GeIn2SiSr3 in Imm2 was studied in r2SCAN, where its Bader partial charge averaged over Sr sites equals 1.35 e, its Bader partial charge averaged over In sites equals -0.56 e, its Bader partial charge averaged over Ge sites equals -1.47 e and its Bader partial charge averaged over Si sites equals -1.45 e.
C13H14AgF3N2O5S in P-1 was studied in r²SCAN+rVV10, where its Bader partial charge averaged over F sites equals -0.68 e.
ScMgZn intermetallic in P-62m was studied in r2SCAN, where its Bader partial charge averaged over Sc sites equals 1.40 e, its Bader partial charge averaged over Mg sites equals 1.36 e and its Bader partial charge averaged over Zn sites equals -2.76 e.
Within r2SCAN, CaGeIrO5 in C2/c is found to have a Bader partial charge averaged over Ca sites of 1.65 e, a Bader partial charge averaged over Ge sites of 2.43 e, a Bader partial charge averaged over Ir sites of 1.82 e and a Bader partial charge averaged over O sites of -1.18 e.
Within r2SCAN, Nb2V3Mn in R-3m is found to have a Bader partial charge averaged over Nb sites of 0.54 e, a Bader partial charge averaged over V sites of 0.07 e and a Bader partial charge averaged over Mn sites of -1.29 e.
MgIrIn2 intermetallic in Cmcm was studied in r2SCAN, where its Bader partial charge averaged over Mg sites equals 1.57 e, its Bader partial charge averaged over Ir sites equals -2.00 e and its Bader partial charge averaged over In sites equals 0.22 e.
Within r2SCAN, Hf4RhGa intermetallic in I422 is found to have a Bader partial charge averaged over Hf sites of 0.83 e, a Bader partial charge averaged over Rh sites of -1.91 e and a Bader partial charge averaged over Ga sites of -1.42 e.
magnesium manganese oxide (Mg2MnO4) in Cmmm was studied in r²SCAN+U, where its Bader partial charge averaged over Mg sites equals 1.76 e, its Bader partial charge averaged over Mn sites equals 1.96 e and its Bader partial charge averaged over O sites equals -1.37 e.